First-principles data

TbPtC2 (space group Amm2)
functional: r²SCAN
remark: doubtful: the cells may be in different spin or electronic states, so their differences needn't come from the stated change
DOS within ~0.2 eV of EF: 1.174 states/eV per atom
⟨vF⟩: 1.038 10⁵ m/s
spin polarization near the Fermi level: -84.79 %
max. atomic spin moment ms: 5.687 Bohr magnetons

TiRhCu2Al8 (space group P422)
functional: PBEsol+SOC
DOS within ~0.4 eV of EF: 0.467 states/eV per atom

Ag2GeSe2S (space group Cmc21)
functional: r2SCAN with spin–orbit coupling
remark: The undoped crystal's own electrons and holes change the coefficient by 10 μV/K or more up to 10¹⁸ per cm³ at 600 K and up to 10¹⁹ at 900 K, and the second set's often at heavier doping and lower temperature too. Those values, of which some even have their sign reversed, hang on the gap, and on giving electrons and holes the same relaxation time. r2SCAN usually makes a gap too narrow. HSE06 gives these bands a gap of 1.05 eV
300 K thermoelectric power (TEP) without doping: -620 μV/K
600 K thermoelectric power (TEP) without doping: -314 μV/K
900 K thermoelectric power (TEP) without doping: -212 μV/K

ZnNiAu2O6 (space group C2/c)
functional: r2SCAN+U
density of states at the Fermi energy including spin-orbit interaction: 0.45 per eV per atom

Eu2BN2I (space group R-3m)
functional: r²SCAN
hole effective mass in the ab plane: 14 mₑ
hole effective mass along c: 25 mₑ

CaNiAgGe(100) (space group P4/nmm), film 9.8 angstroms in thickness
functional: MS1
DOS within ~0.2 eV of EF: 0.536 states/eV per atom

V3Rh5Pd (space group P6_3/mcm)
functional: r²SCAN
mean Bader atomic volume of vanadium: 9.2 Å³
mean Bader atomic volume of rhodium: 16.1 Å³
mean Bader atomic volume of palladium: 15.8 Å³

Co2Al2Si (space group P-3m1)
functional: HSE06
min. optical phonon freq. at Γ (imag. as negative): 242.2 cm^-1

ZnMnCl6 (space group P-31m)
functional: r2SCAN+U+rVV10 shifted to the HSE06 gap
calculated absorption edge offset above Eg: 0.23 eV
direct absorption edge (α = 10 μm⁻¹): 2.46 eV
optical absorption coefficient for vertical transitions at a wavelength of 589 nm: 0.00 per μm
theoretical maximum power conversion efficiency of a 0.5 μm thick solar cell from direct absorption: 14.3 %

Tl2Hf(BO3)2 (space group R-3m)
functional: HSE06
calculated bandgap energy: 4.79 eV

NaBr(110)/AlInN2(100) [wurtzite (11-20)]
functional: r2SCAN+rVV10
work of separation: 0.763 J/m2
minimum interfacial distance: 2.31 Å
interface dipole potential: -1.59 eV

cubic Y2O3 (space group Ia-3), F on O's site next to a vacancy of O
functional: HSE06
binding energy Eb for Fermi level at the host's own trapped hole's level (> 0 is attractive): -0.51 eV
binding energy Eb for Fermi energy at mid-gap (> 0 is attractive): -0.48 eV
binding energy Eb for Fermi energy at the conduction band edge (> 0 is attractive): -0.04 eV
binding energy Eb for neutral defects (> 0 is attractive): 0.13 eV